DFT results

Task: estimate the r²SCAN result for orthorhombic LaNbRh₂Sb₂ (Pmn2₁).
Answer: unit cell volume 272.0 Å³ and number of atoms in the cell 12

Q: What does rVV10 give for C6H12AgN2O8 (P-1)?
A: The unit cell volume is 267.9 Å³ and the number of formula units Z is 1.

Task: estimate the r²SCAN result for monoclinic NaMg₅CdInO₈ (Pm).
Answer: unit cell volume 210.4 Å³, number of atoms in the cell 16 and volume per atom 13.15 Å³

Task: estimate the PET-OMat-S+D3(BJ) (machine-learned potential) result for tetragonal SnWO₅ (I4mm).
Answer: unit cell volume (14 atoms) 266.5 Å³ and volume per atom 19.03 Å³

Q: What does r2SCAN+U give for triclinic FeB₂O₄ (P1̄)?
A: The unit cell volume is 113.4 Å³, the number of atoms in the cell is 14 and the volume per atom is 8.100 Å³.

Task: estimate the PBE result for trigonal Zn₆S₅Se (P3m1).
Answer: unit cell volume (Z = 1) 253.3 Å³

Task: estimate the PET-OMAD-S (machine-learned potential) result for orthorhombic W₄Si₃Ge₅ (Imm2).
Answer: unit cell volume 343.9 Å³ and number of formula units Z 2

Q: What does r²SCAN give for trigonal WCu₃ (P3̄)?
A: The unit cell volume (Z = 20) is 1021 Å³.

Task: estimate the r²SCAN result for orthorhombic Rh₂CuAl₃ (Cmmm).
Answer: unit cell volume 158.2 Å³ and number of formula units Z 2

Task: estimate the r2SCAN+rVV10 result for tetragonal Ti₂SiAsTe₂ (P4̄m2).
Answer: unit cell volume (6 atoms) 126.1 Å³

Task: estimate the PBEsol result for monoclinic Hg₂Cd₃S₃Te₂ (Cm).
Answer: unit cell volume 569.4 Å³ and number of formula units Z 2

Task: estimate the PBEsol result for monoclinic RhAsP (P2₁).
Answer: unit cell volume (Z = 4) 191.4 Å³

Task: estimate the r²SCAN result for orthorhombic Mg₇Sn₃O₂ (Cmmm).
Answer: unit cell volume (Z = 2) 427.0 Å³

Q: What does PET-OMat-S (machine-learned potential) give for Y3Lu3Ru4Ni2 (I4/mmm)?
A: The unit cell volume is 453.6 Å³ and the number of atoms in the cell is 24.

Q: What does r2SCAN+rVV10 give for tetragonal Ni₅AgSe (P4/mmm)?
A: The unit cell volume is 87.62 Å³ and the number of atoms in the cell is 7.

Q: What does r²SCAN give for orthorhombic SiO₂ (Cmc2₁)?
A: The unit cell volume (Z = 24) is 1232 Å³ and the volume per atom is 17.11 Å³.

Q: What does r²SCAN give for tetragonal SnSi₄ (I4̄m2)?
A: The unit cell volume is 454.9 Å³ and the number of formula units Z is 4.

Task: estimate the PBE result for orthorhombic InAl₂N₃ (Immm).
Answer: unit cell volume 121.0 Å³ and number of atoms in the cell 12

Q: What does r2SCAN+rVV10 give for rhombohedral Ba₃Y₃ScSe₈ (R3̄m)?
A: The unit cell volume (hexagonal axes, Z = 3) is 1334 Å³.

Q: What does SevenNet-l3i5 (machine-learned potential) give for cubic Laves phase NaPt₂?
A: The unit cell volume is 437.4 Å³, the number of atoms in the cell is 24 and the volume per atom is 18.23 Å³.

Task: estimate the PBE result for trigonal HgZn₃Se₄ (P3m1).
Answer: unit cell volume 199.7 Å³ and number of formula units Z 1

Q: What does PBE give for hexagonal TaCr₆Sn₂Ge₄ (P6/mmm)?
A: The unit cell volume (13 atoms) is 195.0 Å³ and the volume per atom is 15.00 Å³.

Task: estimate the r²SCAN result for hexagonal CoV₃S₈ (P6₃mc).
Answer: unit cell volume (24 atoms) 415.9 Å³

Task: estimate the BEEF-vdW result for orthorhombic La₂Ir (Pnnm).
Answer: unit cell volume 204.2 Å³, number of formula units Z 2 and volume per atom 34.03 Å³

Task: estimate the PBEsol result for monoclinic Au₂Al₂SeS₃ (Cm).
Answer: unit cell volume 370.3 Å³, number of atoms in the cell 16 and volume per atom 23.14 Å³

Task: estimate the r²SCAN result for rhombohedral BaThSb₂ (R3̄m).
Answer: unit cell volume (hexagonal axes) 457.0 Å³, number of atoms in the cell 12 and volume per atom 38.08 Å³

Q: What does MACE-MPA-0 (machine-learned potential) give for tetragonal CoPt₂Ni₉ (P4/mmm)?
A: The unit cell volume (Z = 1) is 141.8 Å³.

Q: What does HSE06 give for hexagonal RaIn₂P₂ (P6₃/mmc)?
A: The unit cell volume is 288.8 Å³, the number of formula units Z is 2 and the volume per atom is 28.88 Å³.

Q: What does r²SCAN give for Ta6ReTc (I4/mmm)?
A: The unit cell volume is 272.2 Å³ and the number of atoms in the cell is 16.

Q: What does HSE06 give for Al4Si2SeS (I-4)?
A: The unit cell volume is 359.2 Å³ and the number of formula units Z is 2.

Task: estimate the r2SCAN0+SOC result for rhombohedral NaIBr₆ (R3̄).
Answer: unit cell volume (hexagonal axes, Z = 3) 793.9 Å³

Task: estimate the PBEsol result for Ag3NbS4 (P-43m).
Answer: unit cell volume (Z = 1) 208.6 Å³ and volume per atom 26.07 Å³